Within r2SCAN+U+rVV10, Tl₄CrBr₆ [P4/mnc, no. 128] is found to have a largest sphere-integrated spin magnetisation of 3.57 μ_B, a mean spin-splitting energy over the uppermost 1 eV of the occupied bands of 0.001 eV, an average spin splitting in the lowest 1 eV of unoccupied states of 0.001 eV and an energy of the lowest competing magnetic order relative to the lowest altermagnetic order of -0.5 meV per magnetic atom.
amorphous tantalum zirconium oxide (Ta₀.₇₁Zr₀.₂₉O₂.₃₅₅) was studied in r2SCAN+rVV10 (remark: a learned potential made the glass; this method failed its lab check; its conductivities tend to be low), where its Allen-Feldman thermal conductivity at 600 K equals 0.881 W/(m·K).